| Compound | Space group | Method | High-to-low edge ratio of the lowest-lying vibrational band gap at the r2SCAN level (1 if no gap opens) | Zero-point vibrational energy (ZPVE) from the r2SCAN meta-GGA [meV/atom] | Phonon entropy at 298 K calculated with r2SCAN [J/(mol K)] |
|---|---|---|---|---|---|
| Ba3 O6 Zr2 | I4/mmm | r2SCAN, harmonic | 1.11 | 45.0 | 312 |